DFT results

| compound | symmetry | case | method | result | experiment |
|---|---|---|---|---|---|
| palmierite-type V2Ba3O8 | - | - | DFT-r2SCAN | density 5.16 g/cm³; energy above competing phases -141 meV/atom; cohesive energy 6.08 eV/atom | density 5.14 g/cm³ |
| LiGeI3 | P3m1 | - | r2SCAN+D4 | density 4.45 g/cm³ | - |
| Ir3Se5I | Cm | - | r2SCAN+D4 | density 9.85 g/cm³; energy above competing phases 65 meV/atom | - |
| Ir3YB2 | P6/mmm | - | DFT-PBE | density 14.03 g/cm³; energy above competing phases -32 meV/atom; cohesive energy 7.13 eV/atom; states at Fermi level 0.33 per eV per atom | - |
| SbAlN2 | R-3m | - | DFT-PBEsol | density 6.337 g/cm³; mean distance to the nearest neighbour 2.185 Å; lattice constant a 3.126 Å; lattice constant c 16.42 Å; mean distance from the Sb site to its 6 nearest neighbours 2.465 Å | - |
| CuPbK2Cl6 | P2_1/c | - | r2SCAN+rVV10 | density 3.55 g/cm³; energy above competing phases 49 meV/atom; cohesive energy 3.26 eV/atom | - |
| Li3SbO4 | C2/c | - | DFT-r2SCAN | density 4.57 g/cm³; energy above competing phases -38 meV/atom; cohesive energy 4.35 eV/atom | - |
| calcite-type InBO3 | - | - | DFT-r2SCAN | density 5.49 g/cm³; energy above competing phases -90 meV/atom; cohesive energy 5.71 eV/atom | - |
| SnPtPd4P | Pmma | - | DFT-r2SCAN | density 11.68 g/cm³; energy above competing phases -7 meV/atom; cohesive energy 4.64 eV/atom; states at Fermi level 0.38 per eV per atom | - |
| Bi4GaTi3Ba | P6/mmm | NSP calculation | DFT-r2SCAN | density 7.75 g/cm³; cohesive energy 3.51 eV/atom; states at Fermi level 0.67 per eV per atom | - |
| CuKSe | P6_3/mmc | - | r2SCAN+rVV10 | density 4.27 g/cm³; cohesive energy 3.39 eV/atom | - |
| Ti3Mo2S2 | I4/mmm | - | DFT-r2SCAN | density 5.80 g/cm³; cohesive energy 5.29 eV/atom; states at Fermi level 0.771 per eV per atom | - |
| Li3K | Fm-3m | - | DFT-PBEsol | density 0.781 g/cm³; mean distance to the nearest neighbour 3.458 Å; lattice constant a 7.987 Å; mean distance from K to its 8 nearest neighbours 3.458 Å; mean distance from Li to its 8 nearest neighbours 3.458 Å | - |
| orthorhombic CuSrO2 | - | - | DFT-r2SCAN | density 5.34 g/cm³; cohesive energy 4.71 eV/atom | density 5.32 g/cm³ (single crystal, X-ray density) |
| SrCaMn4N4 | P-3m1 | - | r2SCAN+rVV10 | density 5.13 g/cm³; cohesive energy 4.46 eV/atom | - |
| CrB-type ScSi | Cmcm | - | r2SCAN+rVV10 | density 3.37 g/cm³; energy above competing phases -78 meV/atom; cohesive energy 5.41 eV/atom; states at Fermi level 0.48 per eV per atom | density 3.36 g/cm³ (CrB type) |
| Pr4Mn3GeO12 | P-1 | - | r2SCAN+U | density 6.79 g/cm³; energy above competing phases -2 meV/atom | - |
| YSrB4 | P6/mmm | - | DFT-r2SCAN | density 4.63 g/cm³; energy above competing phases 289 meV/atom; cohesive energy 5.37 eV/atom; states at Fermi level 0.29 per eV per atom | - |
| ZrBaB2S6 | R-3 | - | r2SCAN+rVV10 | density 3.08 g/cm³; energy above competing phases 131 meV/atom; cohesive energy 5.15 eV/atom | - |
| LuOF | P4/nmm | - | vdW-DF-cx | density 10.62 g/cm³ | - |
| NbCs3O4 | Imm2 | - | r2SCAN+rVV10 | density 4.60 g/cm³; energy above competing phases 36 meV/atom; cohesive energy 4.95 eV/atom | - |
| YPO4 | I4_1/a | - | DFT-r2SCAN | density 4.70 g/cm³; energy above competing phases 67 meV/atom; cohesive energy 6.38 eV/atom | YPO4 (xenotime, I41/amd): density 4.307 g/cm³ (298 K) |
| Mo2SiP | P-6m2 | - | DFT-PBEsol | density 7.271 g/cm³; mean distance to the nearest neighbour 2.445 Å; lattice constant a 3.160 Å; lattice constant c 6.626 Å; mean distance from the Si site to its 6 nearest neighbours 2.503 Å | - |
| MnLi3O3F | Pmmm | - | r2SCAN+U | density 3.73 g/cm³ | - |
| Ti2CaN3 | Immm | - | DFT-r2SCAN | density 4.15 g/cm³; energy above competing phases 28 meV/atom; cohesive energy 6.02 eV/atom; states at Fermi level 0.42 per eV per atom | - |
| CuAu-type BiLi | - | - | DFT-r2SCAN | density 7.48 g/cm³; energy above competing phases 20 meV/atom; states at Fermi level 0.31 per eV per atom | density 7.43 g/cm³ (tetragonal, X-ray) |
| BiTh2 | I4/mcm | - | DFT-r2SCAN | density 11.49 g/cm³; cohesive energy 5.18 eV/atom; states at Fermi level 0.689 per eV per atom | - |
| BaSbO5H3 | P-1 | - | DFT-PBE | density 4.43 g/cm³; energy above competing phases 25 meV/atom; cohesive energy 4.28 eV/atom | - |
| ZrH2 | R-3m | - | DFT-r2SCAN | density 5.60 g/cm³; energy above competing phases 7 meV/atom; cohesive energy 4.08 eV/atom; states at Fermi level 0.27 per eV per atom | ZrH2 (I4/mmm): cohesive energy 4.19 eV per atom; ZrH2 (fct, I4/mmm): density 5.61 g/cm³ |
| MoRb2S3 | Cmcm | - | r2SCAN+rVV10 | density 3.59 g/cm³; energy above competing phases 84 meV/atom; cohesive energy 3.90 eV/atom | - |
| Sc4Ba3O9 | R-3 | - | DFT-r2SCAN | density 5.30 g/cm³; energy above competing phases -15 meV/atom; cohesive energy 6.51 eV/atom | - |
| Sn2Mg2Sr | P4/nmm | - | r2SCAN+rVV10 | density 4.49 g/cm³; energy above competing phases 11 meV/atom; cohesive energy 3.01 eV/atom; states at Fermi level 0.22 per eV per atom | - |